Simulation summary

Calculations on monoclinic PaSe2S (No. 11) with r2SCAN+rVV10 yield a Se–Se nearest-neighbor distance of 2.66 Å and a shortest Pa–S bond length of 2.76 Å.
With DFT-r2SCAN, we obtain for orthorhombic Ti3CAs (No. 63) an a-axis plasma energy of 3.9 eV, a ħω_p,b of 2.4 eV and a plasma frequency ω_p along c of 2.8 eV.